## ScBP2 [Amm2]
PET-OMAD-S (machine-learned potential) results
volume of the unit cell (32 atoms): 496.4 Å³

## WMo6 [Fmmm]
EAM (force field) results
unit-cell volume: 439.2 Å³
number of formula units Z: 4

## LuNiB4 [Cmmm]
DFT-PBE results
cell volume: 223.0 Å³
number of formula units Z: 4

## BaMnCoGa2P [P4/nmm]
DFT (r2SCAN) results
volume of the conventional unit cell: 243.4 Å³
number of formula units Z: 2

## MnRhPdGa [I-4m2]
DFT (r2SCAN) results
unit cell volume (Z = 2): 112.6 Å³

## Si5Ge3 [Cm]
Tersoff (force field) results
volume of the unit cell (16 atoms): 353.7 Å³

## BaIn2P2 [P6_3/mmc]
DFT-PBEsol results
volume of the unit cell (10 atoms): 272.3 Å³

## La4BiSbSe2 [P2/m]
HISS results
unit cell volume: 254.9 Å³
number of formula units Z: 1

## BaSr2Mg [P4/mmm]
BLYP results
cell volume: 200.6 Å³
number of atoms in the cell: 4

## WNi8 [I4/mmm]
DFT-PBEsol results
unit cell volume: 195.4 Å³
number of atoms in the cell: 18

## TaWC2 [Pmm2]
PET-OMAD-S (machine-learned potential) results
volume of the unit cell: 43.12 Å³
number of atoms in the cell: 4

## Ba2Pt [Pnnm]
DFT-PBE results
conventional cell volume (Z = 2): 263.5 Å³

## AlB3N4 [P-6m2]
DFT (LDA) results
cell volume V: 79.77 Å³
number of atoms in the cell: 8

## RbYO2 [P6_3/mmc]
DFT (r2SCAN) results
volume of the unit cell (8 atoms): 136.3 Å³
volume per atom: 17.04 Å³

## Hf2GaP [Cmcm]
BEEF-vdW results
conventional cell volume: 294.5 Å³
number of formula units Z: 4

## ZrCoSi [Pnma]
hybrid DFT (HSE06) results
unit cell volume: 173.7 Å³
number of formula units Z: 4

## SnGeSi6O16 [C2/m]
SevenNet-0+D3(BJ) (machine-learned potential) results
cell volume (48 atoms): 414.4 Å³
volume per atom: 8.634 Å³

## W2NiAl3 [R-3m]
SevenNet-0 (machine-learned potential) results
conventional cell volume (hexagonal axes, 18 atoms): 249.6 Å³
volume per atom: 13.87 Å³

## In2SnBr2I2 [C2/m]
SevenNet-l3i5 (machine-learned potential) results
cell volume: 567.5 Å³
number of formula units Z: 2

## KNa2BP2 [I4/mmm]
DFT-PBEsol results
volume of the unit cell: 305.2 Å³
number of formula units Z: 2

## Rh3Al5 [Cmmm]
DFT (r2SCAN) results
cell volume V: 221.9 Å³
number of atoms in the cell: 16
volume per atom: 13.87 Å³

## Rh4GaAl3 [P4/mmm]
MS1 results
unit cell volume: 105.9 Å³
number of atoms in the cell: 8

## TaSiC2 [R3m]
DFT-PBE results
unit-cell volume (hexagonal axes, 12 atoms): 148.9 Å³

## AgGe3Te4 [Pm]
r²SCAN+rVV10 results
cell volume: 205.8 Å³
number of atoms in the cell: 8